Computed values

r²SCAN+U predicts that monoclinic V2MgF6 [P2_1] has a formation energy of -3.2 eV per atom. DFT (LDA) predicts that tetragonal CuMo [P4/mmm] (remark: doubtful: it includes the strain energy of another functional's geometry) has a formation energy of 0.2 eV per atom. DFT-r2SCAN gives monoclinic RbAs2F7 [C2/m] a formation energy of -2.4 eV per atom. DFT-PBEsol gives CsTlAl2O4 [C2] a formation energy of -2.3 eV per atom.